First-principles data

Formula, Symmetry, System, Functional, Remark, Result, observed
RbTlCr₂V₆O₁₆, "P1, no. 1", temperature: 300, Boltzmann equation in r²SCAN+U, without scattering by spins, mean lattice thermal conductivity at 300 K by the Boltzmann equation in r2SCAN+U 2.98 W/(m K); lattice thermal conductivity in r2SCAN+U at 300 K in the worst direction 1.53 W/(m K); ratio of the lattice thermal conductivity in r2SCAN+U at 300 K in the best direction to that in the worst 3.8, -
BaWO₄-II, -, temperature: 300, Boltzmann equation in r²SCAN+U, -, "mean lattice thermal conductivity at 300 K by the Boltzmann equation in r2SCAN+U 1.16 W/(m K); lattice thermal conductivity in its worst direction at 300 K by the Boltzmann equation in r2SCAN+U 0.72 W/(m K); ratio of the best direction's lattice thermal conductivity to the worst's at 300 K by the Boltzmann equation in r2SCAN+U 2.07; mean width of the phonons, as a share of their frequency, in r2SCAN+U at 300 K 2.8 %; share of the lattice thermal conductivity that is tunnelling between modes in r2SCAN+U at 300 K 32 %", "BaWO4 (I41/a): thermal conductivity = 3 W/(m K) (single crystal, 298 K)"